| Formula | Space group | System | Theory | Maximum first-shell bond length around gold [angstrom] | ΔV/V0 [%] |
|---|---|---|---|---|---|
| orthorhombic Au3Zn2Al | Cmmm, No. 65 | at 2.5 GPa | DFT (r2SCAN) | 3.237 | -1.745 |